Simulation summary

Compound, Space group, Case, experiment, Method, Harmonic heat capacity at 298 K by a learned potential [J/(mol K)]
tetragonal VTaH3, "P4/nmm, no. 129", element: H, -, "PET-OMat, harmonic, at constant volume, on a structure that the potential relaxed and DFT didn't", 53.0
cubic Co3Ta3Sb4, "I-43d, no. 220", element: Sb, -, "a learned potential, harmonic, at constant volume, on a structure that the potential relaxed and DFT didn't", 235
orthorhombic CuLiK2Si4, "Ama2, no. 40", -, -, "a learned potential, harmonic, at constant volume, on a structure that the potential relaxed and DFT didn't", 180.0
trigonal NiCuO2, "P3121, no. 152", -, -, "a learned potential, harmonic, at constant volume, on a structure that the potential relaxed and DFT didn't", 80.0
monoclinic UPaO4Cl2, "Cm, no. 8", -, -, "PET-OMat, harmonic, at constant volume, on a structure that the potential relaxed and DFT didn't", 174.4
orthorhombic Pt2NiCuO6, "Immm, no. 71", -, -, "PET-OMat, harmonic, at constant volume, on a structure that the potential relaxed and DFT didn't", 187
rhombohedral CoNiO2, "R-3m, no. 166", -, -, "a learned potential, harmonic, at constant volume, on a structure that the potential relaxed and DFT didn't", 82.0
Re6Sn3As11, R3m, element: Sn, -, "a learned potential, harmonic, at constant volume, on a structure that the potential relaxed and DFT didn't", 464
triclinic BeCu3I5, "P1, no. 1", -, -, "a learned potential, harmonic, at constant volume, on a structure that the potential relaxed and DFT didn't", 212.4
BaCa2Br6, Pbcn, -, -, "a learned potential, harmonic, at constant volume, on a structure that the potential relaxed and DFT didn't", 217.8
orthorhombic PtIrGd2H4, "Amm2, no. 38", element: H, -, "a learned potential, harmonic, at constant volume, on a structure that the potential relaxed and DFT didn't", 113.6
hexagonal BiCuSr, "P63/mmc, no. 194", element: Sr, -, "a learned potential, harmonic, at constant volume, on a structure that the potential relaxed and DFT didn't", 73.2
hexagonal Ni2Y2I, "P63/mmc, no. 194", -, -, "a learned potential, harmonic, at constant volume, on a structure that the potential relaxed and DFT didn't", 120.0
orthorhombic NiTi4H5, "Imm2, no. 44", element: H, -, "a learned potential, harmonic, at constant volume, on a structure that the potential relaxed and DFT didn't", 125
tetragonal Ti2Ge2SbTe, "P4mm, no. 99", -, -, "a learned potential, harmonic, at constant volume, on a structure that the potential relaxed and DFT didn't", 140.4
orthorhombic HgCs2Cl4, "Ama2, no. 40", -, -, "PET-MAD, harmonic, at constant volume, on a structure that the potential relaxed and DFT didn't", 170.1
Zr5TiTc4, P4/mmm, -, -, "a learned potential, harmonic, at constant volume, on a structure that the potential relaxed and DFT didn't", 237
orthorhombic Pb6AuAgBa2, "Amm2, no. 38", element: Ba, -, "a learned potential, harmonic, at constant volume, on a structure that the potential relaxed and DFT didn't", 246
rhombohedral Sc2Se3, "R-3, no. 148", -, -, "a learned potential, harmonic, at constant volume, on a structure that the potential relaxed and DFT didn't", 117.0
rhombohedral SrLi8Si, "R-3m, no. 166", element: Sr, -, "PET-MAD, harmonic, at constant volume, on a structure that the potential relaxed and DFT didn't", 221
monoclinic Fe2Mn4ZnO7, "C2/m, no. 12", element: Fe, -, "PET-OMat, harmonic, at constant volume, on a structure that the potential relaxed and DFT didn't", 302
orthorhombic KIO3, "P212121, no. 19", -, KIO3 (P1): heat capacity = 106.5 J/(mol K) (298 K), "a learned potential, harmonic, at constant volume, on a structure that the potential relaxed and DFT didn't", 101.0
tetragonal Au3V8Li2H7, "I-4m2, no. 119", element: H, -, "a learned potential, harmonic, at constant volume, on a structure that the potential relaxed and DFT didn't", 308
Rb2Pt3Se4, Fmmm, element: Rb, -, "a learned potential, harmonic, at constant volume, on a structure that the potential relaxed and DFT didn't", 215.1
hexagonal Al3PdNiY, "P-6m2, no. 187", element: Y, -, "a learned potential, harmonic, at constant volume, on a structure that the potential relaxed and DFT didn't", 136.2
cubic Pt3Zr3Sb4, "I-43d, no. 220", element: Sb, -, "a learned potential, harmonic, at constant volume, on a structure that the potential relaxed and DFT didn't", 239
orthorhombic Nd(OH)3·2H2O, "Pnma, no. 62", -, -, "a learned potential, harmonic, at constant volume, on a structure that the potential relaxed and DFT didn't", 164
Ca3Al2Ge4O14, P321, -, -, "a learned potential, harmonic, at constant volume, on a structure that the potential relaxed and DFT didn't", 402
triclinic TlSbTe2, "P-1, no. 2", -, -, "a learned potential, harmonic, at constant volume, on a structure that the potential relaxed and DFT didn't", 98.4
cubic AgKSe, "P213, no. 198", element: K, -, "a learned potential, harmonic, at constant volume, on a structure that the potential relaxed and DFT didn't", 72.9
orthorhombic ZrSe2S, "Pnma, no. 62", -, -, "a learned potential, harmonic, at constant volume, on a structure that the potential relaxed and DFT didn't", 92.0
cubic Ni3Hf3Sb4, "I-43d, no. 220", element: Sb, -, "a learned potential, harmonic, at constant volume, on a structure that the potential relaxed and DFT didn't", 236